Within r2SCAN, PbBeSi₂O₆ (C2/c) is found to have an E_hull of 57 meV atom⁻¹, a cohesive energy of 5.94 eV atom⁻¹, a ρ_calc of 4.88 g cm⁻³ and a ΔEf with SOC of -2.605 eV atom⁻¹. Within r2SCAN, La₆Mg₂₃Te (Fm3̄m) is found to have a real relative permittivity (n² − k²) at 633 nm of -12 and an imaginary permittivity ε″ at 633 nm of 20. BaTa₇O₉ (P4/mmm) was studied in r2SCAN, where its ρ_calc equals 11.80 g cm⁻³, its ⟨dNN⟩ equals 2.144 Å, its a-axis length equals 4.191 Å, its unit-cell parameter c equals 12.40 Å and its average Ta-site bond length (first coordination sphere) equals 2.102 Å. Ca4Au5Ga3 (Cm) was studied in r2SCAN, where its bare plasma frequency ωpl equals 3.19 eV, its rms band velocity at the Fermi level equals 4.69 ×10⁵ m/s, its ρ0 × λ equals 25.8 ×10⁻¹⁶ Ω m², its minimum plasma frequency equals 2.22 eV, its Drude plasma energy (maximum over directions) equals 4.09 eV and its ρλ along the most favorable axis equals 16.0 ×10⁻¹⁶ Ω m². bcc W(100) on hexagonal GaN(101̄0) was studied in r2SCAN+rVV10, where its shortest film–substrate distance equals 2.02 Å and its interface dipole barrier equals -0.26 eV. Within r2SCAN, AgBiSeF2 (Cmcm) is found to have an E_hull of 104 meV atom⁻¹, a cohesive energy of 3.29 eV atom⁻¹, a ρ_calc of 6.63 g cm⁻³ and a ΔEf with SOC of -1.309 eV atom⁻¹. Within r2SCAN and r2SCAN+rVV10, YAuSe₂ (Pmn2₁) is found to have an ε∞ of 8.52, an ionic dielectric constant of 11.3, a RI of 2.92, a birefringence Δn of 0.277, a below-gap reflectance of 0.240 and an electronic polarizability of 17.0 Å³ per formula unit. Within r2SCAN+rVV10, selenium monosulfide (Fddd) is found to have an electron effective mass of 0.90 m₀. Within SOGGA11, Hg2ZnSeTe2 (Imm2) (-3.6% uniaxial strain along [100]) is found to have a cell volume per atom of 33.2 Å3/atom. Within MS2, NiCuPb₂ (P3̄m1) is found to have a D(E) averaged from about 0.2 eV below to about 0.2 eV above EF of 0.511 states/eV per atom and an average vF of 7.536 10⁵ m/s. BaBi₂S₄ (130) (Cmcm) (BaS termination above 2 S, from the bulk band edges) was studied in HSE06, where its surface electron affinity χ equals 3.38 eV. Within HSE06+SOC, MgBe₂As₂ (P3̄m1) is found to have a σa/τ (undoped, 600 K) of 0.0011 ×10¹⁸ per Ω m s, a σa/τ (undoped, 900 K) of 0.031 ×10¹⁸ per Ω m s, a ratio of c-axis electrical conductivity to relaxation time at 600 K without doping of 0.0011 ×10¹⁸ per Ω m s and a ratio of c-axis electrical conductivity to relaxation time at 900 K without doping of 0.032 ×10¹⁸ per Ω m s. Within r2SCAN, MgHgS₂ (Pna2₁) (at 300 K) is found to have a cutoff frequency for 50% of the phonon heat transport of 25 cm-1 and a cutoff frequency for 90% of the phonon heat transport of 166 cm-1. Within r2SCAN, Mn 2p in crednerite (CuMnO₂) (reference: ferromagnetic MnP, in space group 62) is found to have a core-level shift excluding final-state screening of -0.02 eV. a-Si₀.₄₄Al₀.₃₃Ca₀.₂₃O₀.₆₄₂N₀.₆₄₂ was studied in r2SCAN+rVV10 (remark: a learned potential made the glass; this method failed its lab check; its conductivities tend to be low), where its Allen–Feldman thermal conductivity κAF at T = 600 K equals 1.32 W/(m K). Li₄TaNb₃O₁₂ (R3) was studied in r2SCAN, where its Frohlich coupling strength for holes equals 4.59, its E_bind of the hole polaron equals 415 meV, its polaron mass for holes equals 15 m₀ and its effective LO phonon energy ħω_LO equals 84 meV.